Computed values

Na$_{2}$RaSnSe$_{4}$ [I-42m]; r2SCAN; unit cell volume (16 atoms): 497.4 Å³
Cs$_{2}$PtH$_{4}$ [P4$_{2}$/mnm]; r2SCAN; unit cell volume (Z = 2): 337.4 Å³
SnCSi$_{6}$ [P-42m]; LDA; cell volume (Z = 1): 146.8 Å³
LaPd$_{2}$BiAs [P4/nmm]; r2SCAN; conventional cell volume: 223.0 Å³; number of atoms in the cell: 10
Pd6Ag2B [Fm-3m]; WC; unit-cell volume: 520.8 Å³; number of formula units Z: 4
CsKPtC$_{2}$ [P3m1]; N12; cell volume: 133.9 Å³; number of atoms in the cell: 5; volume per atom: 26.78 Å³
LiAgCl2 [R-3m]; SevenNet-0 (machine-learned potential); cell volume (hexagonal axes): 281.7 Å³; number of formula units Z: 3
Pd$_{3}$Se$_{4}$ [C2/m]; r²SCAN+rVV10; unit-cell volume (14 atoms): 271.2 Å³
zinc-blende BP [F-43m]; PBE; volume of the unit cell (Z = 4): 93.98 Å³
Al$_{2}$TeSe [P-6m2]; r²SCAN+D4; unit cell volume: 225.8 Å³; number of formula units Z: 2
CrFeNi$_{2}$P$_{2}$ [P-62m]; PBE; conventional cell volume (Z = 3): 202.6 Å³
Ga$_{3}$AlBN$_{5}$ [R3m]; PET-MAD-S 1.6 (machine-learned potential); unit cell volume (hexagonal axes, Z = 3): 303.6 Å³